* Rb2BaCd2O4 (C2/m, no. 12): r²SCAN volume of the conventional unit cell 381.3 Å³, number of atoms in the cell 18
* Fe2Pd4Pt (Immm, no. 71): r²SCAN cell volume V 204.8 Å³, number of formula units Z 2, volume per atom 14.63 Å³
* Mg3HgTe4 (P-43m, no. 215): HSE06 volume of the unit cell 272.7 Å³, number of formula units Z 1, volume per atom 34.08 Å³
* CaCrCl6 (R-3): r²SCAN unit cell volume (hexagonal axes) 576.2 Å³, number of formula units Z 3